DFT (r2SCAN) run on Li3FeN2 (Ibam) finished: theoretical smallest direct gap = 1.81 eV
hybrid DFT (HSE06) run on monoclinic SnKCsO3 (C2/c, no. 15) finished: theoretical smallest direct gap = 3.84 eV, theoretical Eg (with SOC) = 3.81 eV, theoretical lowest direct bandgap including spin-orbit interaction = 3.84 eV
DFT (r2SCAN) run on thiospinel Sc2FeS4 finished: theoretical smallest direct gap = 0.45 eV
hybrid DFT (HSE06) run on BaB4S7 (Pmn21) finished: theoretical smallest direct gap = 3.78 eV, theoretical Eg (with SOC) = 3.76 eV
r2SCAN+U run on cubic NiO2 (Pa-3, no. 205) finished: theoretical smallest direct gap = 3.27 eV
DFT (r2SCAN) run on rhombohedral Gd2Sr2O5 (R-3m, no. 166) finished: theoretical smallest direct gap = 4.23 eV
hybrid DFT (HSE06) run on α-Li4ZnP2O8 finished: theoretical smallest direct gap = 6.83 eV, theoretical Eg (with SOC) = 6.83 eV
hybrid DFT (HSE06) run on orthorhombic CuH4P2O4 (Pbca, no. 61) finished: theoretical smallest direct gap = 4.31 eV